DFT-r2SCAN predicts that orthorhombic rhodium vanadate (RhVO4) (space group Cmcm, orthorhombic) has a C_V at 50 K of 10.2 J/(mol K), a C_V at 100 K of 36.6 J/(mol K), a C_V at 200 K of 80.4 J/(mol K), a C_V at 298 K of 105.6 J/(mol K), a C_V at 600 K of 134.4 J/(mol K) and a C_V at 1000 K of 144.0 J/(mol K).
DFT-r2SCAN predicts that orthorhombic Ba4MnGa2S6F4 (space group Cmce, orthorhombic) has a C_V at 50 K of 119 J/(mol K), a C_V at 100 K of 252 J/(mol K), a C_V at 200 K of 359 J/(mol K), a C_V at 298 K of 393 J/(mol K), a C_V at 600 K of 415 J/(mol K) and a C_V at 1000 K of 422 J/(mol K).
r2SCAN+rVV10 gives tetragonal Ta2Te (space group P4/nmm, tetragonal) a C_V at 50 K of 30.0 J/(mol K), a C_V at 100 K of 56.7 J/(mol K), a C_V at 200 K of 69.6 J/(mol K), a C_V at 298 K of 72.3 J/(mol K), a C_V at 600 K of 74.1 J/(mol K) and a C_V at 1000 K of 74.7 J/(mol K).
DFT-r2SCAN predicts that trigonal Ge3SiO8 (space group P3_221, trigonal) has a C_V at 50 K of 34 J/(mol K), a C_V at 100 K of 85 J/(mol K), a C_V at 200 K of 156 J/(mol K), a C_V at 298 K of 200 J/(mol K), a C_V at 600 K of 262 J/(mol K) and a C_V at 1000 K of 284 J/(mol K).
r2SCAN+rVV10 gives NaSnN (space group P63mc) a C_V at 50 K of 14.1 J/(mol K), a C_V at 100 K of 34.8 J/(mol K), a C_V at 200 K of 55.2 J/(mol K), a C_V at 298 K of 64.2 J/(mol K), a C_V at 600 K of 71.7 J/(mol K) and a C_V at 1000 K of 73.8 J/(mol K).
r2SCAN+rVV10 predicts that vacancy-ordered double perovskite cesium hexachloroplatinate (Cs2PtCl6) (space group Fm-3m, cubic) has a C_V at 50 K of 89.1 J/(mol K), a C_V at 100 K of 149.4 J/(mol K), a C_V at 200 K of 197.1 J/(mol K), a C_V at 298 K of 210.6 J/(mol K), a C_V at 600 K of 220.5 J/(mol K) and a C_V at 1000 K of 223.2 J/(mol K).
DFT-r2SCAN predicts that orthorhombic CuGaSeS (space group I2_12_12_1, orthorhombic) has a C_V at 50 K of 28.8 J/(mol K), a C_V at 100 K of 58.4 J/(mol K), a C_V at 200 K of 84.4 J/(mol K), a C_V at 298 K of 92.0 J/(mol K), a C_V at 600 K of 97.6 J/(mol K) and a C_V at 1000 K of 99.2 J/(mol K).
r2SCAN+U gives CrVO4-type titanium(III) phosphate (TiPO4) a C_V at 50 K of 7.8 J/(mol K), a C_V at 100 K of 31.8 J/(mol K), a C_V at 200 K of 71.4 J/(mol K), a C_V at 298 K of 95.4 J/(mol K), a C_V at 600 K of 129.0 J/(mol K) and a C_V at 1000 K of 141.0 J/(mol K).
DFT-r2SCAN predicts that Cu4MnSi2S7 (space group C2) has a C_V at 50 K of 81 J/(mol K), a C_V at 100 K of 169 J/(mol K), a C_V at 200 K of 267 J/(mol K), a C_V at 298 K of 305 J/(mol K), a C_V at 600 K of 337 J/(mol K) and a C_V at 1000 K of 344 J/(mol K).
r2SCAN+U gives tetragonal lanthanum chromate(V) (LaCrO4) (space group I4_1/amd, tetragonal) a C_V at 50 K of 23.4 J/(mol K), a C_V at 100 K of 58.2 J/(mol K), a C_V at 200 K of 95.4 J/(mol K), a C_V at 298 K of 114.6 J/(mol K), a C_V at 600 K of 137.4 J/(mol K) and a C_V at 1000 K of 144.6 J/(mol K).
DFT-r2SCAN gives rhombohedral cesium cadmium nitrite (CsCd(NO2)3) (space group R3, rhombohedral) a C_V at 50 K of 74 J/(mol K), a C_V at 100 K of 134 J/(mol K), a C_V at 200 K of 177 J/(mol K), a C_V at 298 K of 197 J/(mol K), a C_V at 600 K of 236 J/(mol K) and a C_V at 1000 K of 257 J/(mol K).
r2SCAN+rVV10 predicts that tetragonal Al2TeSe4 (space group I4/m, tetragonal) has a C_V at 50 K of 58.8 J/(mol K), a C_V at 100 K of 107.1 J/(mol K), a C_V at 200 K of 147.0 J/(mol K), a C_V at 298 K of 160.3 J/(mol K), a C_V at 600 K of 170.8 J/(mol K) and a C_V at 1000 K of 172.9 J/(mol K).